crystal  symmetry  case  observed  method  result
VMn2F6  P42/mnm, no. 136  -  -  DFT-r2SCAN  largest atomic moment 4.23 μB; magnetisation 0.00 T; lead of parallel spins over the best other order -21.4 meV per magnetic atom
MoW2S6  Cm, no. 8  isolated sheet, 2 layers thick  -  PBE+D3(BJ)  cleavage energy 0.56 J/m2
Ir3Si  Pm-3m, no. 221  -  -  DFT-PBEsol  volume 13.6 Å³/atom
Ti3Pb2Ba2O10  Fmm2, no. 42  -  -  r²SCAN+rVV10  net moment 0.00 μB/atom
Li2ZrC3N6  R-3c, no. 167  -  -  r²SCAN+rVV10  calculated band gap 2.69 eV
wurtzite GaP  -  (10-10) face, 6.6 Å thick layer  GaP (F-43m): surface ionisation energy 6 eV (approximate)  HSE06@PBE  surface ionization energy 5.73 eV
AgMnCl3  Pm-3m  -  -  r²SCAN+U+rVV10 fit to orders, mean field  mean-field Néel temperature by the fit to orders 241 K
rock-salt TaC  -  ε_biax = -0.5% in the (001) plane  -  revPBE  density of states within about 0.2 eV of the Fermi level 0.309 states/eV per atom; mean Fermi velocity 9.692 10⁵ m/s; energy relative to the unstrained cell 1.417 meV/atom; mean in-plane stress, positive in tension -4.109 GPa
Re2UB2C  Immm, no. 71  -  -  DFT-r2SCAN  largest atomic moment 1.72 μB; magnetisation 0.00 T; size of the spin polarisation at Fermi level 0.0 %; lead of parallel spins over the best other order -35 meV per magnetic atom
a hole in MgO at strains of 0% and −1%  -  -  -  Ours   (PBEsol+U)  self-trapping energy 0.232 eV; hopping barrier 0.353 eV; optical depth 1.83 eV
Ba2CrB2O6  C2/m, no. 12  -  -  r²SCAN+U+rVV10  calculated least direct gap 3.25 eV
TaNbB4  P6/mmm  -  -  PBEsol with the coupling to phonons  Sommerfeld coefficient γ 7.95 mJ/(mol K²)